Calculated properties

r2SCAN+U predicts that triclinic Li4 Nb2 Ni3 O16 Ti3 (P1) has a volume of the unit cell (Z = 1) of 301.6 Å³.

N12 gives Sr2MnHgO2Se2 (Cm) a unit cell volume (16 atoms) of 347.9 Å³ and a volume per atom of 21.74 Å³.

MACE-MPA-0 (machine-learned potential) gives hexagonal Ni7 Pt2 (P-62m) a volume of the conventional unit cell of 110.8 Å³ and a number of formula units Z of 1.

r2SCAN+rVV10 predicts that rhombohedral Nd1 Se8 W6 (R-3) has a conventional cell volume (hexagonal axes, Z = 3) of 932.0 Å³.